compound & space group & case & functional & remark & result & lab value \\
\hline
(211) fluorite-type PtSn$_2$ surface & - & - & DFT-r2SCAN & - & vacuum work function 4.5 eV & - \\
Ca$_3$FeNb$_2$O$_9$ & P$\bar{3}$m1 & - & MS-B86bl & - & total magnetic moment per atom 0.3 μ_B/atom & - \\
Co3Ni7 & Amm2 & - & DFT-r2SCAN & - & cell volume per atom 11 Å³ per atom & - \\
Tl$_2$AuCl$_4$ & P4/mmm & - & r2SCAN+rVV10 & - & electron density-of-states effective mass 15 m_e; CB effective density of states at 300 K 1.4e+21 cm^-3; gap to the next-higher conduction band in the same spin channel 1.75 eV; hole effective mass m$_h$* 5.0 m_e; hole density-of-states effective mass 11 m_e; valence-band effective DOS at 300 K 9.4e+20 cm^-3 & - \\
Cu$_3$SbSe$_4$ & I$\bar{4}$2m & - & Eliashberg theory (on r2SCAN's linear response, with PBEsol's spin-orbit correction) & - & linear specific heat coefficient γ$_{el}$ (r2SCAN, incl. any SOC correction) 5.48 mJ/(mol K²); anisotropic Eliashberg T$_c$ (r2SCAN, with any spin-orbit correction) 0.0 K; electron-phonon interaction constant λ 0.21; superconducting T$_c$ within the isotropic approximation to Eliashberg theory 0.0 K; electron–phonon coupling constant times mean square phonon energy (r2SCAN, including any spin–orbit correction) 43 meV²; Allen-Dynes logarithmic average frequency ω$_{ln}$ (r2SCAN, any SOC correction included) 11.0 meV & - \\
C40 CrSi2 & P6222 & - & DFT-HSE06 & - & calculated energy gap 1.4 eV & band gap = 0.35 eV (C40 hexagonal, indirect) \\
FePt$_2$Zn & P4/mmm & - & DFT-r2SCAN & - & bulk modulus B 207 GPa & - \\
LaF$_3$ & P6$_3$cm & p-type transport & r2SCAN with spin–orbit coupling & - & peak thermoelectric power factor per relaxation time at 300 K 8.4 ×10¹⁰ W/(m K² s); peak thermoelectric power factor per relaxation time at 600 K 18 ×10¹⁰ W/(m K² s); peak thermoelectric power factor per relaxation time at 900 K 19 ×10¹⁰ W/(m K² s) & - \\
CdZnTeSe & R3m & - & r2SCAN+rVV10 & - & bandgap pressure coefficient α$_P$ 11.1 meV/GPa; calculated change in band gap per unit volumetric strain -0.55 eV; calculated logarithmic volume derivative of the minimum direct bandgap -0.55 eV; B 49.9 GPa & - \\
LiAgFeNbO$_5$ & Pmn2$_1$ & - & a learned potential, on a structure that the potential relaxed and DFT didn't & - & volume after relaxation with a machine-learning interatomic potential instead of DFT 11.99 Å³ per atom; E$_f$ (MLIP energy and geometry, not DFT-relaxed) -1.980 eV atom⁻¹; MLIP energy above competing phases (MLIP-relaxed structure, no DFT relaxation) 90 meV per atom & - \\
Mg$_3$WN$_4$ & Pmn2$_1$ & W vacancy (V$_\text{W}$) & r2SCAN with HSE06 band edges & further charges may be stable & charge-state transition level (0/-1) referenced to the VBM 3.35 eV; charge-state transition level (0/-1) under the CBM 1.48 eV; charge-state transition level (-1/-2) referenced to the VBM 3.85 eV; charge-state transition level (-1/-2) under the CBM 0.98 eV; charge-state transition level (-2/-4) referenced to the VBM 4.35 eV; charge-state transition level (-2/-4) under the CBM 0.48 eV & - \\
KRhTe2 & R3m & - & DFT-r2SCAN & doubtful & directional harmonic mean hole mass ⟨1/m$_h$*⟩⁻¹ 0.671 m_e & - \\